[GGA-PBE] Ti2HfCN2 (Imm2): cell volume V = 126.4 Å³, number of atoms in the cell = 12
[r2SCAN+rVV10] Rb2LiGeBr5 (Cmc21): cell volume = 1134 Å³, number of formula units Z = 4, volume per atom = 31.49 Å³
[PET-OMat-S (machine-learned potential)] Co2Cu (I4/mcm): unit cell volume = 142.1 Å³, number of formula units Z = 4
[PET-OMat-S (machine-learned potential)] CaBeZn2S4 (P3m1): cell volume V = 168.7 Å³, number of atoms in the cell = 8
[r²SCAN] Gd3MgO (Pm-3m): unit cell volume = 116.9 Å³, number of atoms in the cell = 5, volume per atom = 23.38 Å³
[SevenNet-0 (machine-learned potential)] Ag4La3SbO4S4 (I4mm): unit cell volume (Z = 2) = 598.1 Å³, volume per atom = 18.69 Å³
[SevenNet-0 (machine-learned potential)] L12 NiPt3 (Pm-3m): unit-cell volume (Z = 1) = 58.25 Å³
[LDA] germanium monoselenide (GeSe) (Ibam): cell volume V (16 atoms) = 354.7 Å³, volume per atom = 22.17 Å³
[AM05] Cu2AsTe (P-6m2): volume of the conventional unit cell = 70.25 Å³, number of formula units Z = 1
[PET-OMat-S (machine-learned potential)] HfWO5 (Pm): volume of the conventional unit cell (Z = 1) = 100.0 Å³
[HSE06] Na2AlGaS4 (I-4): conventional cell volume = 365.5 Å³, number of atoms in the cell = 16, volume per atom = 22.84 Å³
[HSE06] In6Al3GaP4As6 (Pm): volume of the conventional unit cell = 500.3 Å³, number of atoms in the cell = 20, volume per atom = 25.01 Å³
[r²SCAN] Ta3NbV4O20 (Pm): unit cell volume = 460.6 Å³, number of formula units Z = 1
[GGA-PBEsol] In5As2Sb3 (R3m): cell volume (hexagonal axes, 30 atoms) = 960.7 Å³
[GGA-PBEsol] K2Lu4TaNbO12 (Cm): unit cell volume = 530.3 Å³, number of atoms in the cell = 40
[r2SCAN+rVV10] Ge3Si5 (P-3m1): volume of the conventional unit cell = 335.0 Å³, number of formula units Z = 2, volume per atom = 20.94 Å³
[rev-vdW-DF2] Ge2As2Te5 (P-3m1): unit cell volume = 248.5 Å³, number of atoms in the cell = 9
[GGA-PBE] magnesium germanium nitride (MgGeN2) (P3m1): unit cell volume (Z = 1) = 49.24 Å³, volume per atom = 12.31 Å³
[MACE-MPA-0 (machine-learned potential)] CsRbInBiI6 (R3): conventional cell volume (hexagonal axes) = 1546 Å³, number of formula units Z = 3, volume per atom = 51.55 Å³
[GFN1-xTB (tight binding)] CSi9 (I-4): conventional cell volume (Z = 2) = 385.5 Å³
[GGA-PBEsol] InGaN2 (R-3m): unit cell volume (hexagonal axes) = 131.8 Å³, number of atoms in the cell = 12, volume per atom = 10.98 Å³
[r²SCAN] LaAg2TeO6 (P21/c): cell volume (20 atoms) = 273.6 Å³, volume per atom = 13.68 Å³
[SOGGA] PbCdSe2 (I-42d): unit-cell volume (16 atoms) = 526.0 Å³
[r²SCAN] In2Ga2BNP4 (Cm): unit-cell volume = 365.3 Å³, number of atoms in the cell = 20
[GGA-PBEsol] cubic calcium zirconium oxide (Pm-3m): cell volume (5 atoms) = 68.80 Å³, volume per atom = 13.76 Å³
[LDA] BAl2N2As (I-4m2): volume of the unit cell (12 atoms) = 140.2 Å³
[r²SCAN] MnPbAl2 (I4/mmm): volume of the unit cell (Z = 2) = 151.7 Å³, volume per atom = 18.96 Å³
[r²SCAN] Rb2GeTe3O12 (R-3m): unit cell volume (hexagonal axes, Z = 3) = 750.6 Å³
[BEEF-vdW] Sn2Sb2Te3Se2 (Cm): unit-cell volume = 608.1 Å³, number of formula units Z = 2
[r²SCAN] PdNb9S16 (P-3m1): unit cell volume (26 atoms) = 485.7 Å³
[r²SCAN] Y5Hf3N8 (R-3m): unit cell volume (hexagonal axes, 48 atoms) = 637.0 Å³, volume per atom = 13.27 Å³
[r²SCAN] CoBeSi2P4 (I-4): unit cell volume (16 atoms) = 278.4 Å³